Simulation summary

compound & symmetry & functional & remark & net magnetic moment [μB/formula unit] \\
\hline
Mn₈P₂Sb₅As & Cm & r2SCAN & another spin order may be lower & 18.70 \\
BaSrCaMoO₆ & F-43m & HSE06 & - & 0.00 \\
Si₆B₇P₇H₃₆ & R3 & r2SCAN & - & 0.00 \\
intermetallic LaNdAl₄ & P6/mmm & r2SCAN & 4f moments left out & 0.00 \\